Within r2SCAN+D3(BJ), H1 Se2 Y1 (#31) is found to have a volume of the unit cell (8 atoms) of 192.9 Å³.
Within r²SCAN, Ge1 Y3 Zn3 (#44) is found to have a volume of the unit cell (14 atoms) of 311.9 Å³.
Within SevenNet-0 (machine-learned potential), beta-LiGaO2 is found to have a unit-cell volume of 179.7 Å³, a number of formula units Z of 4 and a volume per atom of 11.23 Å³.
Within BEEF-vdW, Ge1 Si4 Sn3 (#3) is found to have a unit-cell volume of 211.7 Å³, a number of formula units Z of 1 and a volume per atom of 26.46 Å³.
RbMgH3 (P63/mmc) was studied in r²SCAN, where its unit cell volume (Z = 2) equals 166.1 Å³ and its volume per atom equals 16.61 Å³.
Within r²SCAN, Al1 Mg3 N3 (#10) is found to have a unit-cell volume of 164.8 Å³, a number of atoms in the cell of 14 and a volume per atom of 11.77 Å³.
Within r²SCAN, Cu2 S4 Si1 Zn1 (#7) is found to have a volume of the unit cell of 286.9 Å³, a number of atoms in the cell of 16 and a volume per atom of 17.93 Å³.
SrCaPbFeO6 (F-43m) was studied in PET-OMat-S (machine-learned potential), where its unit cell volume equals 537.7 Å³ and its number of atoms in the cell equals 40.